We ran DFT-r2SCAN on Ag₆Au₅In in Immm and found that its 5p-projected electron count per In site in the occupied bands is 2.5 and its mean energy of the filled indium 5p states measured from the Fermi level is -3.73 eV.
We ran DFT-r2SCAN on Li6PoO6 in R-3m and found that its ΔHf is -1.8 eV/atom.
We ran DFT-r2SCAN on Tm₂NpN₄ in Pbam and found that its ΔHf is -1.8 eV/atom.
When CaPdGa in P6̄2m is calculated with DFT-r2SCAN, the nearest-neighbour Pd–Ga distance is 2.69 Å and the nearest-neighbour Ca–Pd distance is 2.91 Å.